DFT results

Q: What does r2SCAN+rVV10 give for Rb2TcBr4Cl2 (I4/mmm)?
A: The cell volume V is 536.9 Å³, the number of formula units Z is 2 and the volume per atom is 29.83 Å³.

Task: estimate the DFT (PBEsol) result for ordered AlP0.8As0.2 (I-4m2).
Answer: cell volume V 418.3 Å³ and number of atoms in the cell 20

Task: estimate the DFT (r2SCAN) result for Sc6Pd2Si (P-62m).
Answer: cell volume V 184.9 Å³ and number of formula units Z 1

Task: estimate the DFT (r2SCAN) result for Hf2Ru5N7 (C2/m).
Answer: cell volume V (28 atoms) 286.2 Å³

Q: What does PET-OMat-S+D3(BJ) (machine-learned potential) give for Zr3SnO8 (Cm)?
A: The cell volume V is 355.2 Å³, the number of formula units Z is 2 and the volume per atom is 14.80 Å³.

Q: What does r2SCAN+SOC give for Nb3WMo4 (P4/mmm)?
A: The cell volume V (8 atoms) is 131.6 Å³.

Q: What does r2SCAN+rVV10 give for TaCN3 (Pnma)?
A: The cell volume V (40 atoms) is 489.2 Å³.

Task: estimate the DFT (PBE) result for Sr2ZrSnO6 (I4/m).
Answer: cell volume V (Z = 2) 279.6 Å³ and volume per atom 13.98 Å³

Task: estimate the DFT (r2SCAN) result for AlSbO4·H2O (P-1).
Answer: cell volume V 186.7 Å³ and number of atoms in the cell 18

Task: estimate the r2SCAN+rVV10 result for Ag2HgGeTe3S (Cm).
Answer: cell volume V 463.4 Å³, number of atoms in the cell 16 and volume per atom 28.96 Å³

Task: estimate the SevenNet-l3i5+D3(BJ) (machine-learned potential) result for HfZrSnS6 (R3).
Answer: cell volume V (hexagonal axes) 595.5 Å³ and number of atoms in the cell 27

Q: What does r2SCAN+rVV10 give for Tl3Ho3PaS8 (R-3m)?
A: The cell volume V (hexagonal axes, 45 atoms) is 1229 Å³ and the volume per atom is 27.31 Å³.

Task: estimate the BEEF-vdW result for C15 NdPt2.
Answer: cell volume V (24 atoms) 484.1 Å³

Task: estimate the DFT (r2SCAN) result for CeCo2Si2 (I4/mmm).
Answer: cell volume V 152.6 Å³ and number of atoms in the cell 10

Q: What does DFT (r2SCAN) give for Lu3Mg2CrS8 (R-3m)?
A: The cell volume V (hexagonal axes, Z = 3) is 936.2 Å³.

Task: estimate the r2SCAN+rVV10 result for Rh2CuAl3 (Cmmm).
Answer: cell volume V 157.1 Å³, number of atoms in the cell 12 and volume per atom 13.09 Å³

Q: What does DFT (r2SCAN) give for LuPt5As (P4/mmm)?
A: The cell volume V is 117.3 Å³, the number of atoms in the cell is 7 and the volume per atom is 16.75 Å³.

Task: estimate the r2SCAN+U result for CuPtGe2O7 (C2/m).
Answer: cell volume V (Z = 4) 440.4 Å³

Q: What does DFT (r2SCAN) give for Zn3GeO5 (R-3m)?
A: The cell volume V (hexagonal axes, Z = 24) is 2218 Å³.

Task: estimate the DFT (r2SCAN) result for AsTaO4 (P-4m2).
Answer: cell volume V 66.40 Å³ and number of formula units Z 1

Q: What does DFT (PBEsol) give for Na2CoSnSe4 (I-4)?
A: The cell volume V (Z = 2) is 430.2 Å³ and the volume per atom is 26.88 Å³.

Task: estimate the DFT (PBEsol) result for Co3Ni8 (C2/m).
Answer: cell volume V 228.4 Å³, number of formula units Z 2 and volume per atom 10.38 Å³

Q: What does DFT (r2SCAN) give for Ba6CdAu (I4/mmm)?
A: The cell volume V (16 atoms) is 792.5 Å³.

Task: estimate the DFT (PBEsol) result for Hg2Sn2AsSb3 (Fmm2).
Answer: cell volume V 1049 Å³, number of atoms in the cell 32 and volume per atom 32.77 Å³